DFT results

phonons alone in r2SCAN, at 300 K predicts that Ag3 Cd2 K1 (space group Cmcm) has a mean free path of electrons at 300 K in r2SCAN, with any correction for spin-orbit coupling of 18.8 nm and a phonon-limited resistivity at 300 K in r2SCAN, with any correction for spin-orbit coupling of 18.54 μΩ cm. HSE06 + spin-orbit coupling gives valence-band holes in Cd4 O1 S3 (space group Pmn2₁) a Seebeck coefficient at 300 K (doping 1e+18 per cm³) of 537 μV/K, a Seebeck coefficient at 300 K (doping 1e+19 per cm³) of 343 μV/K, a Seebeck coefficient at 300 K (doping 1e+20 per cm³) of 179 μV/K and a Seebeck coefficient at 300 K (doping 1e+21 per cm³) of 81 μV/K. r2SCAN+rVV10 gives F-43m InAs(110) on Aea2 Si2CN4(100) a work of separation of 0.807 J/m², a shortest distance across of 1.87 Å and an interface dipole of -1.10 eV. r2SCAN + spin-orbit coupling gives Al1 Be1 Ga1 Se4 (space group I-4) a valence split off energy of 0.38 eV, a valence spin splitting of 0.00 meV, a conduction spin splitting of 0.00 meV and a conduction spin splitting coefficient α of 0.06 eV Å. r2SCAN meta-GGA predicts that C3 Gd2 Mo2 (space group C2/m) has an elastic constant (C46) of -13.2 GPa. r2SCAN meta-GGA gives Li2BeGeS4 (space group I-4) a nearest neighbours (Be–S) of 2.12 Å, a nearest neighbours (Ge–S) of 2.23 Å and a nearest neighbours (Li–S) of 2.42 Å. r2SCAN+rVV10 with HSE06 band edges predicts that F-43m InAs(110) on F-43m GaSb(110) has a valence offset (film less substrate) of -0.572 eV and a conduction offset (film less substrate) of -0.896 eV. In experiments on the interface of GaSb with InAs, the valence band offset is 0.51 eV (GaSb's edge is the higher) and the conduction band offset is 0.88 eV (in size). r2SCAN meta-GGA predicts that Ba1 Ca6 Sr5 (space group C2/m) has a calculated band gap of 0.0 eV. rev-vdW-DF2 gives Al3B5N5Sb3 (space group P3m1) a density of states within about 0.4 eV of the Fermi level of 0.358 states/eV per atom. r2SCAN with HSE06 band edges gives interstitial Ge in alpha-quartz GeO2 (space group P3121) (remark: further charges may be stable) a zero phonon line (electron capture at charge +4) of 3.79 eV, a relaxation energy (electron capture at charge +4) of 1.12 eV, a mean phonon energy (electron capture at charge +4) of 28 meV, a lower bound on the Huang Rhys factor (electron capture at charge +4) of 39.6, a classical barrier to nonradiative capture (electron capture at charge +4) of 1.58 eV and an emission peak if radiative (electron capture at charge +4) of 2.67 eV. r2SCAN meta-GGA gives Ge2 Ir1 La3 Sn3 (space group P-62m) a states at the Fermi level per eV per atom of its element (La 5d) of 0.70, a states at the Fermi level per eV per atom of its element (La 4f) of 0.10, a states at the Fermi level per eV per atom of its element (Ir 5d) of 0.63, a states at the Fermi level per eV per atom of its element (Sn 5s) of 0.11, a states at the Fermi level per eV per atom of its element (Sn 5p) of 0.27 and a states at the Fermi level per eV per atom of its element (Ge 4s) of 0.045. r2SCAN+rVV10 gives Y4AgBiS8 (space group R3m) an electrons per atom (filled shells, S 3p) of 4.8 and a band centre from the valence band top (filled shells, S 3p) of -2.15 eV. r2SCAN meta-GGA gives C1 Gd1 Ru2 Si1 (space group Cmcm) a reflectance (450 nm) of 47 %, a reflectance (550 nm) of 48 %, a reflectance (633 nm) of 50 % and a reflectance (650 nm) of 50 %. r2SCAN meta-GGA gives Ga2 Ni1 Sc4 Zn1 (space group R-3m) a permittivity at 633 nm (ε1) of 5.7 and a permittivity at 633 nm (ε2) of 18. r2SCAN+rVV10 with HSE06 band edges gives a Zr substitutional on La in K1 La1 Te2 (space group R-3m) (remark: further charges may be stable) a zero phonon line (hole capture at charge 0) of 1.53 eV, a relaxation energy (hole capture at charge 0) of 0.25 eV, a mean phonon energy (hole capture at charge 0) of 16 meV, a lower bound on the Huang Rhys factor (hole capture at charge 0) of 15.6, a classical barrier to nonradiative capture (hole capture at charge 0) of 1.63 eV and an emission peak if radiative (hole capture at charge 0) of 1.28 eV. r2SCAN+rVV10 predicts that P-4m2 AlInP₂(100) [zincblende (110)] on top of F-43m TiPtGe(110) has a work of separation of 2.73 J/m², a shortest distance across of 2.46 Å and an interface dipole of 0.02 eV. r2SCAN with HSE06 band edges predicts that Sr on Sc's site in Sr2ScGaO5 (space group Ima2) (remark: further charges may be stable) has a zero phonon line (electron capture at charge 0) of 3.42 eV, a relaxation energy (electron capture at charge 0) of 1.53 eV, a mean phonon energy (electron capture at charge 0) of 54 meV, a lower bound on the Huang Rhys factor (electron capture at charge 0) of 28.5, a classical barrier to nonradiative capture (electron capture at charge 0) of 0.58 eV and an emission peak if radiative (electron capture at charge 0) of 1.89 eV. r2SCAN+rVV10 predicts that a neutral Te vacancy in BaInAlTe4 (space group P4/nbm) (Te-rich) has a defect formation energy of 2.4 eV. r2SCAN with HSE06 band edges gives a Mg self-interstitial in Mg3 N2 (space group Ia-3) (in the growth regime where the defect forms most readily) (remark: further charges may be stable) a formation energy with Fermi level in mid gap of 0.40 eV. r2SCAN meta-GGA gives Cr1 Mn1 V2 (space group Fm-3m) a site moments (V) of -1.40 μB, a site moments (Cr) of 1.72 μB and a site moments (Mn) of 2.09 μB. r2SCAN meta-GGA predicts that Ag2 Al1 F5 (space group Cmcm) has an energy above hull of 33 meV/atom, a cohesive energy of 4.23 eV/atom and a density of 5.47 g/cm³. PBEsol+DMFT gives ordered Zr₀.₅Ti₀.₅Ge₂ (space group F222) ((1,1) superlattice) a largest lasting moment of a d shell in the paramagnet of 0.107 μB, a largest instantaneous moment of a d shell of 1.626 μB and a mass enhancement of the quasiparticles of 1.070. r2SCAN+U gives Cs1 F6 Fe1 Ni1 (space group Imma) a volume of 16 Å³ per atom. r2SCAN meta-GGA gives Rh1 Sn4 (space group Ccce) a nearest neighbours (Rh–Sn) of 2.75 Å. r2SCAN meta-GGA gives As4 Ga2 Si1 Zn1 (space group I-42m) a density of 5.00 g/cm³, an energy above competing phases of 1 meV/atom and a cohesive energy of 3.28 eV/atom. r2SCAN meta-GGA gives Au1 Rh1 Sc2 (space group P4/mmm) a states at the Fermi level of 0.58 per eV per atom. r2SCAN+rVV10 predicts that Ce1 I6 Pd1 (space group P-31m) has a mean Bader charge (Ce) of 1.82 e, a mean Bader charge (Pd) of 0.29 e and a mean Bader charge (I) of -0.35 e. r2SCAN + spin-orbit coupling predicts that Ce2 Li1 Na3 O6 (space group C2/m) has a r2SCAN gap with the coupling of 2.52 eV. r2SCAN+rVV10 predicts that As1 Sb1 Zr1 (space group Pnnm) has a density of 7.25 g/cm³, an energy above competing phases of 111 meV/atom, a cohesive energy of 4.74 eV/atom and a states at Fermi level of 0.19 per eV per atom. r2SCAN meta-GGA gives Ag2 Ca3 Sn1 (space group P4/mmm) an electrons per atom (filled shells, Ag 4d) of 9.9, a band centre from the Fermi level (filled shells, Ag 4d) of -4.99 eV, an electrons per atom (filled shells, Sn 5s) of 1.8, a band centre from the Fermi level (filled shells, Sn 5s) of -7.09 eV, an electrons per atom (filled shells, Sn 5p) of 3.6 and a band centre from the Fermi level (filled shells, Sn 5p) of -1.90 eV. r2SCAN meta-GGA predicts that CoPd2Te2 (space group Ibam) has a mean phonon frequency (Co) of 214 cm-1, a mean phonon frequency (Pd) of 103 cm-1 and a mean phonon frequency (Te) of 131 cm-1. r2SCAN+U gives NaCuPd2F8 (space group C2/m) a mean Bader basin volume (Na) of 7.9 Å³, a mean Bader basin volume (Cu) of 9.1 Å³, a mean Bader basin volume (Pd) of 14.4 Å³ and a mean Bader basin volume (F) of 13.7 Å³.